Simulation summary

LaSc2H3At6 (Cm) / HSE06+D3(BJ) / calculated smallest direct gap 2.936 eV / shear modulus (Hill average) 18.68 GPa / Young's modulus (Hill average) 47.29 GPa / Poisson's ratio (Hill average) 0.265